{"compound": "TaNbCN", "space_group": "R3m", "system": "(11-20) surface, 9.4 Å film", "method": "GGA-PBE", "remark": "doubtful: it includes the strain energy of another functional's geometry", "surface energy [J/m2]": 2.72}
{"compound": "NaLiCl2", "space_group": "R-3m", "method": "r2SCAN+rVV10", "density [g cm⁻³]": 2.21, "energy above the lowest-energy combination of other phases [meV per atom]": 14, "atomisation energy per atom [eV atom⁻¹]": 3.47}
{"compound": "ordered GeTe0.5Se0.5", "space_group": "Pmc21", "system": "sheet, 1L", "method": "rev-vdW-DF2", "remark": "doubtful", "cleavage energy Ecl [J/m2]": 0.43}
{"compound": "Ba3Ir4Ge4", "space_group": "I-43m", "method": "r²SCAN", "volume [Å³/atom]": 22.1}